tetragonal MnAl2Te4 [I-4] was studied in r2SCAN+rVV10, where its magnetic moment equals 0.00 μB per formula unit. trigonal MgCd2GeTe2Se2 [P3m1] was studied in r2SCAN+rVV10, where its net moment equals 0.00 μB/formula unit. Within HSEsol, K6Si2H5S4F [P21] is found to have a magnetic moment of 0.00 μB per formula unit. Within r2SCAN+rVV10, monoclinic K3Sr16Sm5Sb2S22 [Cm] (remark: 4f moments left out) is found to have a magnetic moment of 0.00 μB/formula unit. orthorhombic Sc6Co2Sn [Immm] was studied in r2SCAN, where its total magnetic moment equals 0.07 μB per formula unit. cubic PbSi15F64 [P-43m] was studied in rev-vdW-DF2, where its total spin moment equals 0.00 μB/formula unit. Ba2BiGaO5 [Pbcm] was studied in r2SCAN+U, where its magnetic moment per formula unit equals 0.00 μB. Within r2SCAN, C-type Er2Si2O7 (remark: 4f moments left out) is found to have a net magnetic moment of 0.00 μB/formula unit.